DFT results

zinc-blende CdTe (F-43m), As on Te's site next to a vacancy of Cd
functional: r²SCAN
remark: the host may rearrange around As_Te–v_Cd(-1); As_Te–v_Cd can rearrange into a lower defect
binding energy of the complex (energy cost of separating the pair) for (As_Te–V_Cd)^-1 from As_Te^-1 + V_Cd^0: 0.37 eV

Rb2Se6SnU2 (C2/m, monoclinic)
functional: r2SCAN+rVV10
calculated band-gap energy: 0.00 eV

Cl4CsIn (I41/a, tetragonal)
functional: r2SCAN+rVV10 shifted to the HSE06 gap
long-wavelength refractive index: 1.65
ε_∞: 2.71
refractive index at 589 nm: 1.67
double refraction at long wavelengths: 0.004
589 nm birefringence: 0.004
reciprocal dispersive power: 40

Hg4Se5TeZn2 (P3m1, trigonal), +3% equibiaxial strain in (10-10)
functional: r²SCAN
strain energy per atom: 11.53 meV atom⁻¹
average in-plane stress (tensile positive): 2.225 GPa

MoNi2Pd6 (C2/m)
functional: r²SCAN
plasma energy: 3.74 eV
rms band velocity at the Fermi level: 2.68 ×10⁵ m/s
product of resistivity and mean free path: 10.6 ×10⁻¹⁶ Ω m²
lowest plasma frequency ω_p: 2.45 eV
maximum plasma energy ħω_p: 5.32 eV
figure of merit ρλ along the optimal transport axis: 5.31 ×10⁻¹⁶ Ω m²

GeO4Rh (I41md, tetragonal)
functional: r²SCAN
magnetic moment per atom: 0.17 μ_B/atom

NpOs2 (Fd-3m, cubic)
functional: r²SCAN
density of states at the Fermi level with spin-orbit coupling: 1.00 per eV per atom

SnTe (Pnma, orthorhombic)
functional: HSE06 + SOC
intrinsic a-axis conductivity normalised by the relaxation time τ at 600 K: 0.35 ×10¹⁸ per Ω m s
intrinsic a-axis conductivity normalised by the relaxation time τ at 900 K: 2.0 ×10¹⁸ per Ω m s
σ_b/τ (undoped, 300 K): 0.0015 ×10¹⁸ per Ω m s
σ_b/τ (undoped, 600 K): 0.14 ×10¹⁸ per Ω m s
σ_b/τ (undoped, 900 K): 0.80 ×10¹⁸ per Ω m s